Calculated properties

| Compound | Symmetry | Functional | Result |
|---|---|---|---|
| MgScGa$_{2}$ | P4/mmm | HISS | conventional cell volume (Z = 1) 71.68 Å³ |
| Zr$_{3}$Si$_{3}$N$_{8}$ | R$\bar{3}$m | PBEsol | cell volume V (hexagonal axes, Z = 3) 455.2 Å³ |